Simulation summary

formula  symmetry  functional  E_hull [meV per atom]  cohesive energy (E_coh) [eV atom⁻¹]  total density of states (TDOS) at E_F [per eV per atom]  band-structure Sommerfeld coefficient γ_band [mJ/(mol K²)]  calculated density [g/cm³]
Y5SiS4  I4/m  r²SCAN  0.0  5.76  0.34  8.0  4.53